With DFT (PBEsol), we obtain for HfMoO4 (space group P21/c) a volume of the unit cell (12 atoms) of 141.8 Å³.